- Zn₀.₄₉₁Cd₀.₅₀₉S (space group F4̄3m), statistically disordered mixed crystal: r²SCAN formation energy -0.88 eV/atom
- stannite Ag₂ZnSnTe₄: r2SCAN+rVV10 reflectance (450 nm) 33 %, reflectance (550 nm) 28 %, reflectance (633 nm) 28 %, reflectance (650 nm) 28 %
- tetragonal WNi₆Pd (space group P4/mmm): r²SCAN log moment slope with log volume 4.74, hydrostatic bulk modulus 228 GPa
- orthorhombic NbRuAl (space group Amm2): PET-MAD-S 1.6 (machine-learned potential) (remark: without LO-TO splitting) highest zone-center phonon 504 cm-1
- monoclinic Sn₃MoO₆ (space group Pc): r2SCAN+rVV10 density 5.84 g/cm³, cohesive energy 4.62 eV/atom
- monoclinic EuTaO₄ (europium tantalate) (space group C2/c), at 300 K: r²SCAN lattice thermal conductivity within one 100 nm grain (a) 4.7 W/(m K), lattice thermal conductivity within one 100 nm grain (b) 3.1 W/(m K), lattice thermal conductivity within one 100 nm grain (c) 4.7 W/(m K)
- orthorhombic NaCuThTe₃ (space group Cmcm): r2SCAN+rVV10 field gradient Vzz (Na) -0.27 ×10²¹ V/m², field gradient's asymmetry (Na) 0.16, quadrupole coupling size (Na) 0.674 MHz, highest NQR line (Na) 0.338 MHz, field gradient Vzz (Cu) -0.21 ×10²¹ V/m², field gradient's asymmetry (Cu) 0.47
- hexagonal MgHf₂C (space group P6₃/mmc), cadmium on the magnesium site, 1 in 8: HSE density of states within about 0.4 eV of the Fermi level 0.463 states/eV per atom